DFT results

Task: estimate the r2SCAN+U+rVV10 result for NiS2O6F2 [P-3, #147] (for T = 300 K).
Answer: frequency below which heat is carried in 100 nm grains (50%) 66 cm-1 and frequency below which heat is carried in 100 nm grains (90%) 209 cm-1

Task: estimate the HSE06 result for AlRhBr2Cl4 [C2/c, #15].
Answer: computed band gap 3.21 eV

Task: estimate the r2SCAN result for PrMnGe [P4/nmm].
Answer: states at the Fermi level per eV per atom of its element (Pr 5d) 0.084, states at the Fermi level per eV per atom of its element (Mn 3d) 0.062, states at the Fermi level per eV per atom of its element (Ge 4s) 0.001 and states at the Fermi level per eV per atom of its element (Ge 4p) 0.017

Task: estimate the r2SCAN result for MgZrSe2 [P63/mmc].
Answer: electron mass (in the ab plane) 1.1 m_e and electron mass (along c) 0.37 m_e

Task: estimate the LDA result for a (001) film of Ir2O2F3 (about 11 Å thick (on the ordered crystal's own axes), with Cl for the outermost F) (remark: doubtful: the cells may be in different spin or electronic states, so their differences needn't come from the stated change).
Answer: density of states within about 0.2 eV of the Fermi level 0.556 states/eV per atom

Task: estimate the r2SCAN result for Zr6Al2P (zirconium aluminum phosphide) [P-62m, #189].
Answer: bulk modulus 119 GPa

Task: estimate the r2SCAN result for PrCr2B6 (praseodymium chromium boride) [Immm, #71].
Answer: field gradient Vzz (Cr) 3.52 ×10²¹ V/m², field gradient's asymmetry (Cr) 0.47, quadrupole coupling size (Cr) 12.8 MHz and highest NQR line (Cr) 6.62 MHz

Task: estimate the r2SCAN+rVV10 result for wurtzite InSb [P63mc] (at 600 K).
Answer: cubic forces at classical thermal displacements percent of harmonic 27, four phonon percent of heat carrying phonons scattering 37 and tunnelling percent of conductivity 1

Task: estimate the r2SCAN result for ScPdCuSi2 [I-4m2].
Answer: volume 15.3 Å³ per atom

Task: estimate the r2SCAN result for the (100) face of IrSbTe [P2_13, #198].
Answer: surface ionization energy 4.98 eV

Q: What does r2SCAN give for Y3Ni2Si4 [C2/m]?
A: The plasma frequency is 3.12 eV, the rms Fermi velocity is 3.66 ×10⁵ m/s, the resistivity times mean free path is 19.9 ×10⁻¹⁶ Ω m², the lowest plasma frequency is 2.37 eV, the highest plasma frequency is 3.47 eV and the resistivity times mean free path along best axis is 16.9 ×10⁻¹⁶ Ω m².

Task: estimate the r2SCAN+rVV10 result for Zr2Te3 (zirconium telluride) [C2/m, #12].
Answer: states at the Fermi level per eV per atom of its element (Zr 4d) 0.99, states at the Fermi level per eV per atom of its element (Te 5s) 0.009 and states at the Fermi level per eV per atom of its element (Te 5p) 0.11

Q: What does PET-OMat-S (machine-learned potential) give for Mo at the Hf position in MgHfBi intermetallic [I4/mmm, #139] (sublattice concentration 1/10)?
A: The substitution energy is 0.99 eV.

Task: estimate the BEEF-vdW result for ZrNi2P2 (zirconium nickel phosphide) [I4/mmm, #139].
Answer: lowest optical phonon at the zone centre (negative if imaginary) 146.6 cm⁻¹

Q: What does HSE06+BSE give for AlWN3 (aluminum tungsten nitride) [Pmc2_1, #26]?
A: The binding energy of the lowest direct exciton is 0.466 eV and the energy of the lowest bright exciton is 2.161 eV.

Q: What does r2SCAN shifted to the HSE06 gap give for CaCuCrSe3 (calcium copper chromium selenide) [P2_1/m, #11]?
A: The computed onset above band gap is 0.43 eV, the onset of direct absorption at 10 per μm is 2.08 eV, the direct absorption at 589 nm is 11 per μm and the efficiency of an ideal solar cell 0.5 μm thick by direct absorption is 20.3 %.